Calculations on orthorhombic CoAuInBi (#31) with DFT (r2SCAN) yield a cell volume V (Z = 2) of 164.0 Å³.
Calculations on CuC2N3 (Cmcm) with MACE-MPA-0+D3(BJ) (machine-learned potential) (remark: doubtful: it relaxed to a cell whose proportions differ from the given one's by over 8%) yield a volume of the conventional unit cell (24 atoms) of 306.9 Å³.
Calculations on orthorhombic VOF3 (#19) with r2SCAN+rVV10 yield a cell volume V (Z = 4) of 233.4 Å³.
With rVV10, we obtain for PtSeSO8 (Cm) (remark: doubtful: it relaxed to a cell whose proportions differ from the given one's by over 8%) a unit-cell volume (Z = 2) of 305.3 Å³ and a volume per atom of 13.88 Å³.
Calculations on cubic TlWO3 (#221) with DFT-PBEsol yield a cell volume V (Z = 1) of 62.65 Å³.
With MS-PBEl, we obtain for monoclinic InGaAl4P2Sb4 (#8) a unit cell volume of 658.1 Å³ and a number of formula units Z of 2.
Calculations on In3SnBi (P21/m) with DFT-PBEsol yield a volume of the unit cell of 271.5 Å³, a number of atoms in the cell of 10 and a volume per atom of 27.15 Å³.
With DFT (r2SCAN), we obtain for Sc6P3TeSe2 (C2/m) a volume of the conventional unit cell (Z = 2) of 489.6 Å³ and a volume per atom of 20.40 Å³.
Calculations on monoclinic Zn6BeAl10GeO24 (#5) with DFT (r2SCAN) yield a conventional cell volume (84 atoms) of 787.9 Å³.
With hybrid DFT (HSE06), we obtain for cubic CaCu4In (#216) a volume of the conventional unit cell (24 atoms) of 386.5 Å³.
With PBE+U, we obtain for NaFe2Ge3O9 (P-1) a volume of the unit cell (Z = 2) of 389.1 Å³.
Calculations on AgAlGeSe3S (P1) with WC yield a unit-cell volume of 167.8 Å³ and a number of atoms in the cell of 7.
With DFT (r2SCAN), we obtain for BaCuBiSb (I4/mmm) a unit-cell volume of 482.9 Å³ and a number of atoms in the cell of 16.
With hybrid DFT (HSE06), we obtain for orthorhombic CuP2 (#29) a unit-cell volume of 395.3 Å³, a number of formula units Z of 8 and a volume per atom of 16.47 Å³.
Calculations on tetragonal ZrAu (#123) with DFT (r2SCAN) yield a volume of the unit cell of 120.4 Å³, a number of atoms in the cell of 6 and a volume per atom of 20.06 Å³.
Calculations on Ca2Ag2Zn (P4/mbm) with DFT (r2SCAN) yield a conventional cell volume (Z = 2) of 240.6 Å³.
Calculations on cubic NdNi4Tl (#216) with DFT (r2SCAN) yield a unit-cell volume (24 atoms) of 361.2 Å³.
Calculations on monoclinic Os2SiGe (#4) with DFT-PBEsol yield a cell volume V (8 atoms) of 112.0 Å³ and a volume per atom of 14.00 Å³.
With PET-OMat-S (machine-learned potential), we obtain for Ru2CuNi (Pmmm) a volume of the unit cell of 50.61 Å³ and a number of atoms in the cell of 4.
Calculations on monoclinic Sc2AlN3 (#12) with PET-OMat-S (machine-learned potential) yield a unit-cell volume (24 atoms) of 253.6 Å³.
Calculations on Ni2HfGa (Fm-3m) with revTPSS yield a cell volume (Z = 4) of 215.2 Å³.
Calculations on cubic GdSn (#221) with MACE-MPA-0 (machine-learned potential) yield a unit cell volume of 56.58 Å³, a number of atoms in the cell of 2 and a volume per atom of 28.29 Å³.
With EAM (force field), we obtain for tetragonal FeCo2Ni3 (#99) a volume of the unit cell (Z = 1) of 66.56 Å³.
With r2SCAN+rVV10, we obtain for cubic ThPtSn (#216) a volume of the conventional unit cell of 310.4 Å³ and a number of atoms in the cell of 12.
With DFT (LDA), we obtain for tetragonal HfAuAg (#107) a volume of the unit cell of 104.5 Å³, a number of atoms in the cell of 6 and a volume per atom of 17.42 Å³.
Calculations on monoclinic Ru5Ge (#10) with DFT (r2SCAN) yield a unit cell volume of 82.66 Å³ and a number of atoms in the cell of 6.
Calculations on orthorhombic Ti4TaNbMoAl9 (#47) with MACE-MPA-0 (machine-learned potential) yield a unit cell volume of 255.8 Å³, a number of atoms in the cell of 16 and a volume per atom of 15.99 Å³.
With r2SCAN+D3(BJ), we obtain for trigonal HfTi2Te6 (#162) a conventional cell volume of 254.0 Å³, a number of formula units Z of 1 and a volume per atom of 28.23 Å³.
Calculations on orthorhombic B3Al4As6Sb (#44) with hybrid DFT (HSE06) yield a volume of the unit cell (28 atoms) of 541.7 Å³.
With DFT-PBEsol, we obtain for Sr3CuTiO6 (C2/c) a conventional cell volume (44 atoms) of 592.3 Å³.
With MEAM (force field), we obtain for V2Pt3 (Immm) a conventional cell volume (10 atoms) of 142.4 Å³.
Calculations on monoclinic Ba2Sn3O8 (#12) with HSEsol yield a cell volume V (26 atoms) of 409.0 Å³.